DFT results

| Compound | Space group | Case | expt. | Theory | Result |
|---|---|---|---|---|---|
| Y-114 | Cmc21, no. 36 | - | BaYCo4O7 (orthorhombic Pbn2_1, Pna21): ordered moment 3.29 μB (for Co, 2 K, Co in triangular layers, neutron diffraction) | DFT-HSE06 | largest sphere-integrated Co moment magnitude 2.86 Bohr magnetons; largest sphere-integrated O moment magnitude 0.14 Bohr magnetons |
| Gd1 O7 Sb1 Y2 | Cmcm, no. 63 | - | - | DFT-r2SCAN | ΔE_hull 0.0 meV atom⁻¹; energy of cohesion 6.38 eV per atom; D_calc 6.43 g cm⁻³; ΔHf (incl. SOC) -3.226 eV per atom |
| B2 RhIn | - | substitutional Ta impurity at the Rh site, substituted fraction x = 1/16 | - | DFT-r2SCAN | electronic density of states near the Fermi level (within about 0.4 eV) 0.505 states/eV per atom |
| Mg2 Mn1 O6 Sn1 | R3, no. 146 | for T = 300 K | - | r2SCAN+U | a-axis lattice thermal conductivity of a single 100 nm grain 7.3 W/m-K; b-axis κph within one 100 nm crystallite 7.3 W/m-K; intragrain lattice thermal conductivity along c for a grain size of 100 nm 7.6 W/m-K |